Calculated properties

PET-OMat-S (machine-learned potential) predicts that GaAlPSb (Pmm2) has a θ_D^el of 332.8 K.
PBEsol predicts that WSi (P6̄m2) has a θ_D^el of 424.9 K.
PBEsol predicts that TiNbCN (P3m1) has a θ_D^el of 643.8 K.
PET-OMat-S (machine-learned potential) gives CdZnNb₂O₇ (C2) a θ_D^el of 280.3 K.
PBEsol predicts that ZrVC₂ (R3m) has a θ_D^el of 431.2 K.
PBEsol predicts that alpha-germanium monotelluride (R3m) (-2.4% equibiaxial strain in (0001)) has a θ_D^el of 257.4 K. When unstrained GeTe (R3m) is measured, the Debye temperature is 166 K (calorimetric, from liquid-helium-range heat capacity).
PBEsol predicts that CuPt-type InGaP₂ has a θ_D^el of 348.4 K.
PBEsol predicts that osarsite (OsAsS) (P2₁/c) has a θ_D^el of 454.9 K.